Calculated properties

We ran DFT-r2SCAN on RbLiSeF6 [P312] and found that its electron density-of-states effective mass is 1.7 mₑ, its CB effective density of states at 300 K is 5.6e+19 cm^-3, its ΔE to next CB is 0.55 eV, its hole effective mass is 16 mₑ, its density of states effective mass of holes is 18 mₑ and its Nv at 300 K is 1.9e+21 cm^-3.